Within DFT-r2SCAN, SrLaGe₄ [I-4m2, no. 119] is found to have an imaginary dielectric function ε_2 (interband only) at 0.5 eV of 26, an imaginary dielectric function ε_2 (interband only) at 0.75 eV of 24, an imaginary dielectric function ε_2 (interband only) at 1 eV of 34, an imaginary dielectric function ε_2 (interband only) at 1.25 eV of 39, an imaginary dielectric function ε_2 (interband only) at 1.5 eV of 26 and an imaginary dielectric function ε_2 (interband only) at 2 eV of 17.

Nb₃S₅ [P1, no. 1] was studied in r2SCAN with spin–orbit coupling (remark: The undoped crystal's own electrons and holes change the coefficient by 10 μV/K or more up to 10²⁰ per cm³ at 300 K, up to 10²⁰ at 600 K and up to 10²⁰ at 900 K, and the second set's often at heavier doping and lower temperature too. Those values hang on the overlap, and on giving electrons and holes the same relaxation time. r2SCAN can close a real gap. HSE06 gives these bands no gap), where its intrinsic σ/τ along the most conductive axis at 300 K equals 7.4 ×10¹⁸ per Ω m s, its intrinsic σ/τ along the most conductive axis at 600 K equals 12 ×10¹⁸ per Ω m s, its intrinsic σ/τ along the most conductive axis at 900 K equals 16 ×10¹⁸ per Ω m s, its undoped conductivity-to-relaxation-time ratio in the second most conductive principal direction at 300 K equals 5.8 ×10¹⁸ per Ω m s, its undoped conductivity-to-relaxation-time ratio in the second most conductive principal direction at 600 K equals 10 ×10¹⁸ per Ω m s and its undoped conductivity-to-relaxation-time ratio in the second most conductive principal direction at 900 K equals 14 ×10¹⁸ per Ω m s.

Within r2SCAN+U, Ba₂Fe₂O₅ [Imma, no. 74] is found to have a ΔE_f of -2.34 eV atom⁻¹.

Lu₂AsBi [R-3m, no. 166] was studied in DFT-PBEsol, where its lowest optical-branch frequency at the BZ center (negative for an imaginary mode) equals 87.34 cm-1.

HfZr₂Al [P4/mmm, no. 123] was studied in DFT-r2SCAN, where its bulk modulus equals 104 GPa.

CuCoSe₄ [P2₁/c, no. 14] was studied in DFT-r2SCAN, where its volume per atom equals 17.9 Å³ per atom.

TaMnFeCo [F-43m, no. 216] was studied in DFT-r2SCAN, where its bulk modulus equals 207 GPa.

rock-salt SrO was studied in DFT-PBEsol, where its average electron effective mass equals 0.50 m_0. Experiment gives SrO (Fm-3m) an electron mass of 0.77 m_e (polaron, Hall mobility).

Within DFT-r2SCAN, TiNb2Ga4 [I4/mmm] is found to have an ω_p of 2.20 eV, a root-mean-square Fermi velocity of 3.85 ×10⁵ m/s, a product of resistivity and mean free path of 41.7 ×10⁻¹⁶ Ω m², an ω_p,min of 2.15 eV, a largest principal value of ω_p of 2.30 eV and a resistivity scaling figure of merit ρλ for the best axis of 38.0 ×10⁻¹⁶ Ω m².

Within DFT-r2SCAN, a P-for-Si substitution neighboring a vacancy on the C sublattice in zinc-blende SiC is found to have a minimum energy found with respect to the nearest pair for charge +1 and defect–defect distance 3.61 Å of 0.83 eV.

Within r2SCAN with HSE06 band edges, Cl on S's site in Y2S3 [Pnma] (site 4c at 0.27 0.25 0.19) (remark: Its formation energy is below zero at every Fermi level, so either the crystal takes up this defect in bulk, or a competing phase that would limit it isn't listed) is found to have an ε(+1/0) − E_v of 1.43 eV and an E_c − ε(+1/0) of 0.02 eV.

Within DFT-r2SCAN, Na₂ZnSnO₄ [P2/m, no. 10] is found to have a mean Na Bader volume of 7.8 Å^3, a mean Zn Bader volume of 9.2 Å^3, a mean Sn Bader volume of 10.1 Å^3 and a mean O Bader volume of 14.1 Å^3.

Cd₄S₂SeTe [I-4, no. 82] was studied in DFT (LDA), where its lowest optical-branch frequency at the BZ center (negative for an imaginary mode) equals 42.68 cm-1.

Within r2SCAN+rVV10 with HSE06 band edges, Ba₂ZnN₂(101) with a CaCd₂Sb₂(0001) overlayer is found to have a valence band offset E_v(film) − E_v(substrate) of 0.79 eV and a conduction band offset E_c(film) − E_c(substrate) of 0.19 eV.

KAlMo₂O₈ [P-3m1, no. 164] was studied in DFT-r2SCAN, where its mean K Bader volume equals 18.9 Å^3, its mean Al Bader volume equals 3.2 Å^3, its mean Mo Bader volume equals 11.3 Å^3 and its mean O Bader volume equals 17.3 Å^3.

Within r2SCAN shifted to the HSE06 gap, CsCrH₄ [C2/m, no. 12] is found to have a long-wavelength refractive index of 1.91, an electronic part of the relative permittivity (ε_el) of 3.66, a n(589 nm) of 2.03, a birefringence Δn at long wavelengths of 0.332, a birefringence Δn at 589 nm of 0.471 and a V_d of 6.4.